First-principles data

* CdHgMg<sub>4</sub>S<sub>6</sub> (space group P3m1, no. 156): LDA volume of the conventional unit cell (Z = 1) 273.2 Å³, volume per atom 22.77 Å³
* potassium tetrafluoroscandate (space group Cmcm, no. 63): r²SCAN volume of the conventional unit cell 403.4 Å³, number of atoms in the cell 24
* Pb<sub>3</sub>Ti<sub>2</sub>O<sub>7</sub> (space group I4/mmm, no. 139): GGA-PBEsol volume of the conventional unit cell (24 atoms) 314.9 Å³
* W<sub>2</sub>Ru<sub>5</sub>Ag (space group Amm2, no. 38): PET-OMAD-S (machine-learned potential) volume of the conventional unit cell 226.2 Å³, number of formula units Z 2, volume per atom 14.14 Å³
* Y3Sc3ReTe2 (space group P-62m): r²SCAN volume of the conventional unit cell 224.0 Å³, number of atoms in the cell 9, volume per atom 24.89 Å³
* spinel Cu<sub>2</sub>GeO<sub>4</sub> (space group I4<sub>1</sub>/amd, no. 141): r²SCAN volume of the conventional unit cell 302.7 Å³, number of formula units Z 4
* SnSbTe<sub>3</sub> (space group P2<sub>1</sub>/m, no. 11): vdW-DF-cx volume of the conventional unit cell (10 atoms) 316.1 Å³
* Pt<sub>5</sub>AgP (space group P4/mmm, no. 123): r²SCAN volume of the conventional unit cell (Z = 1) 108.6 Å³
* ordered Hf<sub>0.75</sub>Ti<sub>0.25</sub>P (space group P-3m1, no. 164): r²SCAN volume of the conventional unit cell 276.9 Å³, number of atoms in the cell 16
* ReWS3Se (space group P3m1): r2SCAN+D3(BJ) volume of the conventional unit cell (Z = 1) 109.8 Å³
* rock-salt silicon carbide: non-SCC DFTB (tight binding) volume of the conventional unit cell 91.11 Å³, number of atoms in the cell 8
* SrCa<sub>2</sub>SnTe<sub>4</sub> (space group Cm, no. 8): r²SCAN volume of the conventional unit cell 547.2 Å³, number of formula units Z 2